Calculated properties

| formula | space group | functional | remark | result |
|---|---|---|---|---|
| Sr-åkermanite (strontium magnesium disilicate) | - | r²SCAN | - | percent change in lattice parameter a per 1% change in volume 0.31; Δc/c (%) per 1% ΔV/V 0.39 |
| orthorhombic lanthanum cuprate | - | r²SCAN | - | percent change in lattice parameter a per 1% change in volume 0.26; percentage b-axis strain at 1% volumetric strain 0.22; Δc/c (%) per 1% ΔV/V 0.52 |
| Fe$_{3}$GaGe$_{2}$ | P6/mmm | r²SCAN | - | percent change in lattice parameter a per 1% change in volume 0.32; Δc/c (%) per 1% ΔV/V 0.37 |
| BaSn3 | P63/mmc | r²SCAN | In frozen waves, with the same functional and other k-points, the mode nearest to the one at 146 cm⁻¹ lies at 132, so that frequency is doubtful | percent change in lattice parameter a per 1% change in volume 0.38; Δc/c (%) per 1% ΔV/V 0.23 |